First-principles data

1. BaNiCuSb2 [I-4m2]: DFT (r2SCAN) reflectance (450 nm) 36 %, reflectance (550 nm) 39 %, reflectance (633 nm) 48 %, reflectance (650 nm) 50 %
2. SrIrAl₄ [Pmma]: DFT (r2SCAN) reflectance (450 nm) 55 %, reflectance (550 nm) 56 %, reflectance (633 nm) 50 %, reflectance (650 nm) 50 %
3. Sr4Pd3Ga [Pmm2]: DFT (r2SCAN) reflectance (450 nm) 42 %, reflectance (550 nm) 52 %, reflectance (633 nm) 54 %, reflectance (650 nm) 54 %
4. ZrTaC [Pmmn]: DFT (r2SCAN) reflectance (450 nm) 47 %, reflectance (550 nm) 52 %, reflectance (633 nm) 54 %, reflectance (650 nm) 53 %
5. PdCu4Zn [C2/m]: DFT (r2SCAN) reflectance (450 nm) 57 %, reflectance (550 nm) 63 %, reflectance (633 nm) 70 %, reflectance (650 nm) 72 %
6. Ba₂AuGa₇ [P4̄m2]: DFT (r2SCAN) reflectance (450 nm) 56 %, reflectance (550 nm) 59 %, reflectance (633 nm) 59 %, reflectance (650 nm) 59 %
7. W₂CoPt [I4/mmm]: DFT (r2SCAN) reflectance (450 nm) 57 %, reflectance (550 nm) 57 %, reflectance (633 nm) 62 %, reflectance (650 nm) 63 %
8. LaMgCuSi₂ [I4̄m2]: DFT (r2SCAN) reflectance (450 nm) 51 %, reflectance (550 nm) 49 %, reflectance (633 nm) 48 %, reflectance (650 nm) 47 %
9. Ca₅Ag₄Al [P4/mmm]: DFT (r2SCAN) reflectance (450 nm) 47 %, reflectance (550 nm) 56 %, reflectance (633 nm) 65 %, reflectance (650 nm) 66 %
10. Y₄Se₃ [R3̄m]: r²SCAN+rVV10 reflectance (450 nm) 25 %, reflectance (550 nm) 61 %, reflectance (633 nm) 66 %, reflectance (650 nm) 67 %
11. ordered Ba₀.₅Ca₀.₅Ga₂ [Immm]: DFT (r2SCAN) reflectance (450 nm) 41 %, reflectance (550 nm) 32 %, reflectance (633 nm) 49 %, reflectance (650 nm) 50 %
12. Li₂CeFeH₈ [P2/m]: DFT (r2SCAN) reflectance (450 nm) 21 %, reflectance (550 nm) 18 %, reflectance (633 nm) 20 %, reflectance (650 nm) 20 %